DFT results

- Zr2MnO6 in C2/m: Boltzmann equation in r2SCAN+U wave-like tunneling fraction of the lattice thermal conductivity at 300 K from the Boltzmann transport equation with r2SCAN+U 3.19 %, mean relative phonon linewidth at 300 K (BTE, r2SCAN+U) 1.68 %
- Ti2MnGeO6 in R3: Boltzmann equation in r2SCAN+U wave-like tunneling fraction of the lattice thermal conductivity at 300 K from the Boltzmann transport equation with r2SCAN+U 41.98 %, mean relative phonon linewidth at 300 K (BTE, r2SCAN+U) 7.75 %
- gamma-copper pyrovanadate: Boltzmann equation in r2SCAN+U wave-like tunneling fraction of the lattice thermal conductivity at 300 K from the Boltzmann transport equation with r2SCAN+U 21.00 %, mean relative phonon linewidth at 300 K (BTE, r2SCAN+U) 3.30 %
- nickel stannate (NiSnO3) in R-3: Boltzmann equation in r2SCAN+U wave-like tunneling fraction of the lattice thermal conductivity at 300 K from the Boltzmann transport equation with r2SCAN+U 2.00 %, mean relative phonon linewidth at 300 K (BTE, r2SCAN+U) 1.40 %